{"formula": "TlSr2ScBr8", "sg": "P2/m", "xc": "r2SCAN+rVV10", "E_hull [meV per atom]": 86, "cohesion energy [eV per atom]": 3.81, "density ρ [g cm⁻³]": 4.19, "DFT+SOC formation energy [eV per atom]": -1.930}
{"formula": "tetragonal Sr2MgMoO6", "xc": "DFT-r2SCAN", "nearest-neighbour Mo–O distance [Å]": 1.91, "nearest-neighbour Mg–O distance [Å]": 2.06, "nearest-neighbour Sr–O distance [Å]": 2.61}
{"formula": "Mn(SO4)2", "sg": "C2/m", "xc": "r2SCAN+U+rVV10", "electron density-of-states effective mass [m_e]": 9.4, "effective density of states in the conduction band at 300 K [cm⁻³]": 7.2e+20, "gap to the next-higher conduction band in the same spin channel [eV]": 0.32, "valence-band hole effective mass [m_e]": 9.4, "effective hole mass for density of states calculations [m_e]": 17, "300 K effective density of valence-band states N_V [cm⁻³]": 1.7e+21}
{"formula": "KAg2MnCl6", "sg": "P1", "xc": "r2SCAN+U+rVV10", "total magnetic moment per atom [μ_B/atom]": 0.40}
{"formula": "Ti3Sb2", "sg": "Pnma", "xc": "DFT-r2SCAN", "N(E_F) [per eV per atom]": 0.53}
{"formula": "Ta6VFe5", "sg": "Cmmm", "xc": "DFT-r2SCAN", "V-site V_zz [×10²¹ V/m²]": -0.48, "asymmetry parameter of the electric field gradient at V": 0.84, "abs(C_Q) for V [MHz]": 0.607, "highest zero-field quadrupole resonance frequency of the V nuclei [MHz]": 0.120}
{"formula": "SrLa2Se4", "sg": "Fd-3m", "xc": "r2SCAN+rVV10", "per-axis rms displacement of Sr atoms from equilibrium at 298 K [Å]": 0.137, "per-axis rms displacement of La atoms from equilibrium at 298 K [Å]": 0.133, "per-axis rms displacement of Se atoms from equilibrium at 298 K [Å]": 0.138}
{"formula": "Zr3TiAs2P2", "sg": "P3m1", "xc": "DFT-r2SCAN", "B_0 [GPa]": 135}
{"formula": "C13H11N3O2Os", "sg": "P-1", "xc": "r2SCAN + spin-orbit coupling", "magnitude of the valence-band spin splitting [meV]": 0.00, "k-linear spin-splitting coefficient of the valence band [eV Å]": 0.00, "energy separation of the spin-split conduction bands [meV]": 0.00, "conduction band spin splitting parameter α_c [eV Å]": 0.00}
{"formula": "CsRb3Hg2Pb2", "sg": "Pm", "xc": "DFT-r2SCAN", "formation enthalpy [eV per atom]": -0.31}
{"formula": "HfZrRh2As2", "sg": "R3m", "xc": "DFT-PBEsol", "elastic Debye temperature θ_D [K]": 325.3}
{"formula": "LaP5", "sg": "P21/m", "xc": "DFT-r2SCAN", "upper limit of the phonon spectrum [cm^-1]": 498, "⟨ω_ph⟩ [cm^-1]": 256, "Θ_D from the first moment of the phonon DOS [K]": 492, "largest phonon band gap [cm^-1]": 65, "zero-point vibrational energy [meV per atom]": 47.7, "isochoric specific heat capacity (298 K) [J/(g K)]": 0.437}
{"formula": "C2/c Li3TaO4(001) on R-3m LaCuO2(01-12)", "xc": "r2SCAN+rVV10 with HSE06 band edges", "ΔE_v (Li3TaO4 relative to LaCuO2) [eV]": -1.36, "ΔE_c (Li3TaO4 relative to LaCuO2) [eV]": 0.98}
{"formula": "Y6Rh2Te3S", "sg": "C2/m", "xc": "r2SCAN+rVV10", "stiffness coefficient c44 [GPa]": 40.2, "stiffness coefficient c55 [GPa]": 42.7, "stiffness coefficient c66 [GPa]": 36.3, "stiffness coefficient c15 [GPa]": -10.8, "stiffness coefficient c25 [GPa]": 12.5, "stiffness coefficient c35 [GPa]": -0.4}
{"formula": "CsCa2Cr2H11", "sg": "I4/mmm", "xc": "DFT-r2SCAN", "energy separation to the next valence band of the same spin [eV]": 0.00}
{"formula": "Cu2HgSnTe3Se", "sg": "Cm", "case": "holes", "xc": "HSE06 + spin-orbit coupling", "peak thermoelectric power factor per relaxation time at 300 K [×10¹⁰ W/(m K² s)]": 5.6, "peak thermoelectric power factor per relaxation time at 600 K [×10¹⁰ W/(m K² s)]": 19, "peak thermoelectric power factor per relaxation time at 900 K [×10¹⁰ W/(m K² s)]": 36}
{"formula": "W3La on amorphous SiO2", "xc": "DFT-r2SCAN", "remark": "a learned potential made the glass", "gate electrode EWF [eV]": 3.296, "electrode work function (WF) after interface cleavage [eV]": 2.517, "ideal work of separation with unrelaxed surfaces [J m⁻²]": 2.181}
{"formula": "YZnAl", "sg": "P-6m2", "xc": "DFT-r2SCAN", "reflectivity for light of wavelength 450 nm [%]": 38, "reflectivity for light of wavelength 550 nm [%]": 43, "reflectivity for light of wavelength 633 nm [%]": 51, "reflectivity for light of wavelength 650 nm [%]": 53}
{"formula": "TaIr2Zn", "sg": "I4/mmm", "xc": "DFT-r2SCAN", "N(E_F) [per eV per atom]": 0.25}
{"formula": "La4AsPCl4", "sg": "C2/m", "xc": "r2SCAN+D3(BJ)", "lowest zone-center optical phonon frequency (negative if imaginary) [cm^-1]": 76.73}
{"formula": "Ba3P4O13", "sg": "P-1", "case": "holes", "xc": "HSE06 + spin-orbit coupling", "remark": "The holes are so heavy that they may hop rather than move in bands, which the calculation assumes", "Seebeck coefficient α for a doping density of 1e+18/cm³ at 300 K [μV K⁻¹]": 724, "Seebeck coefficient α for a doping density of 1e+19/cm³ at 300 K [μV K⁻¹]": 525, "Seebeck coefficient α for a doping density of 1e+20/cm³ at 300 K [μV K⁻¹]": 326, "Seebeck coefficient α for a doping density of 1e+21/cm³ at 300 K [μV K⁻¹]": 118}
{"formula": "Sr6BiAl(BO3)6", "sg": "R-3", "xc": "DFT-r2SCAN", "mean atomic volume [Å³ per atom]": 12.3}
{"formula": "RbBaPS4", "sg": "Pnma", "xc": "r2SCAN+rVV10 shifted to the HSE06 gap", "refractive index n (λ → ∞)": 2.06, "high-frequency dielectric constant ε_∞": 4.23, "real part of the complex refractive index at 589 nm": 2.12, "long-wavelength birefringence": 0.023, "Δn at 589 nm": 0.032, "Abbe number": 22}
{"formula": "Ti4Ga3Al", "sg": "Pmm2", "xc": "DFT-PBEsol", "B_0 [GPa]": 126}
{"formula": "SrCaF4", "sg": "P4/mmm", "xc": "r2SCAN+rVV10", "total magnetic moment per atom [μ_B/atom]": 0.00}
{"formula": "Ni3Pt0.75Al0.25", "sg": "Pm-3m", "case": "random substitutional alloy", "xc": "DFT-r2SCAN", "mixing energy [meV per atom]": 18.2, "mixing enthalpy interaction parameter [eV per shared site]": 0.389, "net spin moment m_s [μ_B/atom]": 0.56, "density ρ [g cm⁻³]": 11.69, "relative volume deviation from Vegard's law [%]": 0.3}
{"formula": "Ba2TeSe2", "sg": "I4/mmm", "case": "electron carriers", "xc": "r2SCAN + spin-orbit coupling", "Seebeck coefficient α for a doping density of 1e+18/cm³ at 900 K [μV K⁻¹]": -653, "Seebeck coefficient α for a doping density of 1e+19/cm³ at 900 K [μV K⁻¹]": -456, "Seebeck coefficient α for a doping density of 1e+20/cm³ at 900 K [μV K⁻¹]": -265, "Seebeck coefficient α for a doping density of 1e+21/cm³ at 900 K [μV K⁻¹]": -113}
{"formula": "InSbS3", "sg": "Cmc21", "xc": "PBEsol0", "calculated direct gap E_g,dir [eV]": 2.445}
{"formula": "Cu2BeGeS4", "sg": "I-42m", "xc": "ensemble Monte Carlo (on r2SCAN's valleys corrected by HSE06)", "drop in electron drift velocity from its peak to its value at twice the peak field [%]": 8, "maximum of the electron velocity–field curve [10⁷ cm/s]": 0.97, "field required for 90% of maximum electron velocity [kV/cm]": 99, "Monte Carlo electron mobility along the field [cm²/Vs]": 240, "average electron energy at 100 kV/cm [eV]": 0.079, "transient electron drift velocity averaged over the initial 50 nm at 100 kV/cm [10⁷ cm/s]": 0.864}
{"formula": "Sr2N", "sg": "P-3m1", "xc": "r2SCAN+rVV10", "reflectivity for light of wavelength 450 nm [%]": 27, "reflectivity for light of wavelength 550 nm [%]": 21, "reflectivity for light of wavelength 633 nm [%]": 19, "reflectivity for light of wavelength 650 nm [%]": 19}
{"formula": "Tl5SbSe4", "sg": "C2/m", "xc": "r2SCAN shifted to the HSE06 gap + spin-orbit coupling", "refractive index at 589 nm for light polarized at 5° to a": 4.24, "refractive index at 589 nm approximately along c*": 4.94, "index of refraction for b-polarized light (589 nm)": 5.04}
{"formula": "NbRhGe", "sg": "F-43m", "xc": "vdW-DF-cx", "mean atomic volume [Å³ per atom]": 17.5}